According to LDA+U, LuFeNO [P4/mmm, no. 123] has a net magnetic moment of 1.00 μB/atom.

According to HSE, CaZnLaAg [P4mm] has a lowest optical phonon at the zone centre (negative if imaginary) of 74.87 cm⁻¹.

At the HSE level, BaBi2Ga2O7 [R32] (on the lattice of BaBi2Al2O7) shows a calculated band gap of 4.38 eV.

At the r²SCAN+rVV10 level, FeGa2S4 [P-3m1] shows an exfoliation energy of 16.6 meV/Å² and an exfoliation energy without the dispersion term of 2.71 meV/Å².

At the r²SCAN+U level, the (01-1) surface of Mn3Fe4V6O24 [P-1] (ending in O over half a plane of Mn2O2 and VO2) shows an outer atoms move out from slab middle (O) of -0.17 Å.

According to r²SCAN+rVV10, Y4RhTeSe2 [P2/m, no. 10] (remark: metallic, and in good metals electrons carry most of the heat) has a bulk over shear modulus of 1.96, a longitudinal sound speed of 4.40 km/s, a transverse sound speed of 2.42 km/s, a mean sound speed of 2.70 km/s, a Debye temperature of 274 K and a minimum lattice thermal conductivity of 0.60 W/(m K).

At the vdW-DF2 level, SrZn2O3 (strontium zinc oxide) [Immm, no. 71] shows a formation energy of -2.34 eV/atom.

At the HSE level, KAg3CdC6N6 [P312, no. 149] shows a formation energy of 0.21 eV/atom.